1. Pb₂CrO₄ (I4/mmm): LDA+U magnetic moment per atom 0.29 μ_B/atom
2. TiSn₂PtSe₈ (P2/m), neutral v_Se (next to 2 Sn and 1 Ti), 24-atom cell: r2SCAN+rVV10+SOC density of states within about 0.4 eV of the Fermi energy 0.178 states/eV per atom
3. Zr₂FePd₉ (P4/mmm), neutral Cᵢ, 24-atom cell: PBEsol (remark: doubtful: the result may have an error that comes from the set-up or the analysis) largest on-site spin moment 2.814 μB
4. ZrIr (Pnma): r2SCAN elastic tensor component C44 65.4 GPa, elastic tensor component C55 62.8 GPa, elastic tensor component C66 84.4 GPa
5. Zr₄Mo₄Al₃Ga (Amm2), +1.2% biaxial strain in the (001) plane: HSE06 computed band-gap energy 0.00 eV
6. La₂NiCu₃Si₄ (P4̄m2): r2SCAN plasma frequency ωp 4.82 eV, root-mean-square Fermi velocity 6.42 ×10⁵ m/s, product of electrical resistivity ρ and carrier mean free path λ 13.8 ×10⁻¹⁶ Ω m², minimum plasma frequency 4.76 eV, maximum plasma energy ħω_p 4.95 eV, resistivity–mean free path product along the best axis 13.5 ×10⁻¹⁶ Ω m²
7. La2Mg4CuAu (Amm2): r2SCAN ε2 at 3 eV excluding the intraband (Drude) term 6.0, ε2 at 5 eV excluding the intraband (Drude) term 5.3
8. RbKPdBr₄ (Pmmm), +3.38% shear strain between [001] and [100]: r2SCANh computed minimum vertical band gap 2.321 eV
9. RuO₂ (I4₁/amd): r2SCAN elastic shear modulus 66 GPa, modulus of elasticity in tension 178 GPa
10. LuMg₂Cr₃S₈ (R3̄m): r2SCAN max. atomic moment 2.80 μB, magnetisation μ0M 0.00 T, FM stabilisation energy against the most favourable competing order -3 meV per magnetic atom
11. NbMn₂B₄ (Immm): r2SCAN+SOC MAE/V 0.66 MJ/m³, anisotropy energy E_ani 0.13 meV per magnetic atom, magnetic anisotropy field HK 1.9 T, magnetic hardness parameter κ 1.05, theoretical limit of the magnetic energy product (BH)_max 151 kJ/m³, net spin magnetization 0.87 T
12. Ti₅Fe₄Pt (P4/mmm): r2SCAN mean Bader charge on titanium atoms 1.27 e, mean Bader charge on iron atoms -1.20 e, mean Bader charge on platinum atoms -1.55 e